Simulation summary

Q: What does derived from AMSET without the carriers' screening of phonons (r2SCAN's bands fitted to HSE06's, with spin-orbit coupling), and from the phonons' Boltzmann equation (r2SCAN+rVV10) give for MgBe2Te3 (Cc)?
A: The peak figure of merit with electrons at 900 K for the lattice scaled from 300 K is 0.281.